Simulation summary

Cs2Ac2PaS6 (C2/m)
functional: r2SCAN+rVV10
principal EFG component V_zz at the Cs site: -9.69 ×10²¹ V/m²
(V_xx − V_yy)/V_zz at the Cs site: 0.16
size of the Cs NMR quadrupolar coupling C_Q: 0.803 MHz
highest pure quadrupole resonance frequency of cesium: 0.172 MHz
principal EFG component V_zz at the Ac site: 20.3 ×10²¹ V/m²
(V_xx − V_yy)/V_zz at the Ac site: 0.05

hexagonal Ge2 Ru3 Sc3 Si1 (P-62m)
functional: r²SCAN
electronic density of states at the Fermi level N(E_F): 0.24 per eV per atom

CdTiO3 (Pmc21)
functional: r²SCAN
Fröhlich coupling constant α for holes: 3.91
binding energy of the hole polaron: 313 meV
effective mass of the hole polaron: 8.6 m_e
average LO phonon energy: 76 meV

rhombohedral Bi1 Mg1 O6 Rh2 (R3)
functional: r²SCAN
average Bader charge of Bi: 2.09 e
average Bader charge of Mg: 1.76 e
average Bader charge of Rh: 1.41 e
average Bader charge of O: -1.11 e

orthorhombic P2 Sc3 (Pnma)
functional: r²SCAN
C44: 74.3 GPa
C55: 65.6 GPa
C66: 76.9 GPa

monoclinic C₇H₃KN₂O₆ (C2/c)
functional: r2SCAN+rVV10
shear modulus: 4.7 GPa
elastic modulus: 12.9 GPa
Poisson ratio: 0.38
crystallographic density D_x: 1.92 g/cm^3
bulk modulus −V(∂P/∂V): 15.9 GPa
universal anisotropy: 15

R-3m BaTiF6(01-12) on R-3 CaMgC2O6(10-14)
functional: r2SCAN+rVV10 with HSE06 band edges
band offset VBM(film) − VBM(substrate): -2.60 eV
band offset CBM(film) − CBM(substrate): -3.16 eV

amorphous SrTiO3, In on Sr's site, mean over sites
functional: r²SCAN
remark: the same calculation in HSE06 failed its lab check; a learned potential made the glass
(0/+) level relative to the valence band maximum: 3.02 eV
acceptor ionization energy (-/0): 2.32 eV
(-/+) level relative to the valence band maximum: 2.67 eV

monoclinic Ca2 O6 Pt1 Sn1 (P2₁/c)
functional: r²SCAN
Pt 5d orbital occupancy per atom: 7.6
normalized first moment of the occupied Pt 5d projected density of states about the VBM: -3.74 eV
Sn 5s orbital occupancy per atom: 0.6
normalized first moment of the occupied Sn 5s projected density of states about the VBM: -7.57 eV
Sn 5p orbital occupancy per atom: 0.9
normalized first moment of the occupied Sn 5p projected density of states about the VBM: -5.01 eV

monoclinic Cl8 Ga2 Tl1 (C2/m)
functional: r2SCAN+rVV10
principal EFG component V_zz at the Tl site: 9.29 ×10²¹ V/m²
(V_xx − V_yy)/V_zz at the Tl site: 0.57
principal EFG component V_zz at the Ga site: -4.84 ×10²¹ V/m²
(V_xx − V_yy)/V_zz at the Ga site: 0.04
size of the Ga NMR quadrupolar coupling C_Q: 20.0 MHz
highest pure quadrupole resonance frequency of gallium: 10.0 MHz

orthorhombic B2 Ba4 N4 O1 (Cmce), V_N defect
functional: r2SCAN with HSE06 band edges
remark: further charges may be stable
unpaired-spin count for q = +1: 0.00
unpaired-spin count for q = 0: 1
unpaired-spin count for q = -1: 2
unpaired-spin count for q = -2: 1

tetragonal lithium hexafluorostannate (Li₂SnF₆) (P4₂/mnm)
functional: r²SCAN
phonon free energy F_ph(50 K): 56 meV atom⁻¹
phonon free energy F_ph(100 K): 54 meV atom⁻¹
phonon free energy F_ph(200 K): 44 meV atom⁻¹
phonon free energy F_ph(298 K): 25 meV atom⁻¹
phonon free energy F_ph(600 K): -70 meV atom⁻¹
phonon free energy F_ph(1000 K): -254 meV atom⁻¹

orthorhombic B2 Os1 Tm1 (Pnma)
functional: r²SCAN
reflectivity at 450 nm: 46 %
reflectivity at 550 nm: 47 %
reflectivity at 633 nm: 49 %
reflectivity at 650 nm: 49 %

orthorhombic Al1 Co3 Fe2 (Cmmm)
functional: r²SCAN
shear modulus: 122 GPa
elastic modulus: 306 GPa

monoclinic Ag1 As2 Au1 Mg2 (Pm)
functional: r²SCAN
Ag 4d orbital occupancy per atom: 9.8
occupied Ag 4d band center relative to the Fermi level: -6.21 eV
Au 5d orbital occupancy per atom: 9.6
occupied Au 5d band center relative to the Fermi level: -5.92 eV
As 4s orbital occupancy per atom: 1.8
occupied As 4s band center relative to the Fermi level: -11.62 eV

tetragonal Bi1 Y5 Zn2 (I4/mcm), neutral V_Zn defect, 32-atom cell
functional: PBEsol
electronic density of states near the Fermi level (within about 0.4 eV): 1.006 states/eV per atom